DFT results

formula & symmetry & case & functional & near-Fermi-level density of states (DOS, window half-width ≈ 0.4 eV) [states/eV per atom] \\
\hline
orthorhombic Sr$_2$Ag$_3$ZnAl$_4$ & C222 & substitutional gold impurity at the silver site ($\mathrm{Au_{Ag}}$) (4-fold site), site fraction 1/9 & LDA & 0.465 \\